DFT results

Zn(NO3)2·2H2O (P2_1/c, #14) / r2SCAN+rVV10 shifted to the HSE06 gap / refractive index at 589 nm for light polarized along b: 1.54 / refractive index at 589 nm nearly normal to the ab plane: 1.66 / real part of the refractive index at 589 nm with the electric field 3° off the a axis: 1.77
Sm2Tc2O7 (Fd-3m), at 600 K / DFT (r2SCAN) / cubic anharmonicity of the forces at classical thermal amplitudes as a percentage of the harmonic term: 20 / Γ_4ph as a percentage of Γ_total for heat-carrying phonons: 18 / tunnelling contribution as a percentage of thermal conductivity: 27
LaMg2N2 (P-3m1) / DFT (r2SCAN) / dip position in the reflection spectrum: 580 nm / reflectance R(λ_dip): 13 %
TaNi2Al (P4/mmm) / DFT (r2SCAN) (remark: doubtful) / average band velocity magnitude at E_F: 4.390 10⁵ m/s
CaYMgZn (P4mm, #99) / DFT (r2SCAN) / magnetization: 0.045 T / spin polarisation at the Fermi level: 0.0 %
Sr6PdAg5 (Cmmm, #65) / DFT (r2SCAN) / dip position in the reflection spectrum: 720 nm / reflectance R(λ_dip): 40 %
K2Co2(SO4)3 (P2_12_12_1, #19) / r2SCAN+U / distance to the convex hull: 0.0 meV atom⁻¹ / D_calc: 3.27 g/cm³
FeRhPtGa (I-4m2) / r2SCAN+SOC / orbital moment μ_L of Pt for spins parallel to the a axis: 0.048 μ_B